Within VASP (PBEsol with hybrid band edges), aluminum-doped 4H-SiC with a doping concentration of 10^17.8 cm⁻³, annealed at 1200 °C after growth at 1450 °C, an anion share of 1 and a hydrogen pressure of 10^−1 bar (remark: hydrogen from H2 or its compound with the anion, whichever gives it the lower chemical potential; in holes, at the solubility limit) is found to have a log10 of the doping limit per cm³ of 16.74.
Ge with 50% Si, doped with 10^19.5 cm⁻³ Ga, grown at 900 °C was studied in our DFT code (r2SCAN) (remark: in holes, at the solubility limit), where its log10 of the doping limit per cm³ equals 20.70.
Within our DFT code (r2SCAN), BP, doped with 10^18.5 cm⁻³ Be, grown at 1100 °C with anion share 1 (remark: in holes, at the solubility limit) is found to have a log10 of the doping limit per cm³ of 18.01.
Within VASP (PBEsol with hybrid band edges), SiGe alloy (Ge content: 30%, Ga concentration: 10^20/cm³, growth: 900 °C in 10^0 bar hydrogen, post-growth anneal: 725 °C) (remark: in holes, at the solubility limit) is found to have a log10 of the doping limit per cm³ of 19.95.